Calculated properties

r²SCAN run on CoFeSi2Sr (space group I-4m2) finished: absorption of a small sphere in water (400 to 700 nm) = 17 μm²/μm³, absorption of a small sphere in water (700 to 1350 nm) = 6.3 μm²/μm³